{"compound": "phenacite-type Ge₃N₄", "method": "GGA-PBEsol", "net magnetisation [μB per formula unit]": 0.00}
{"compound": "ZnCuGe₂O₆", "space_group": "R3", "method": "GGA-PBE", "remark": "doubtful; another spin order may be lower", "net magnetisation [μB per formula unit]": 1.0}
{"compound": "Ga₃Al₃Mn₂", "space_group": "C222", "method": "HISS", "remark": "another spin order may be lower", "net magnetisation [μB per formula unit]": 7.53}
{"compound": "RbMgF3", "space_group": "P63/mmc", "method": "r²SCAN+rVV10", "net magnetisation [μB per formula unit]": 0.00}
{"compound": "Zn₃Na₂KSb₃", "space_group": "P6̄m2", "method": "r²SCAN", "net magnetisation [μB per formula unit]": 0.00}
{"compound": "SeS₂", "space_group": "P3̄m1", "method": "rev-vdW-DF2", "net magnetisation [μB per formula unit]": 0.00}
{"compound": "C14 NbCo2", "space_group": "P63/mmc", "method": "GGA-PBEsol", "net magnetisation [μB per formula unit]": 0.78}
{"compound": "MgTi2CN2", "space_group": "P-3m1", "method": "r²SCAN", "net magnetisation [μB per formula unit]": 0.00}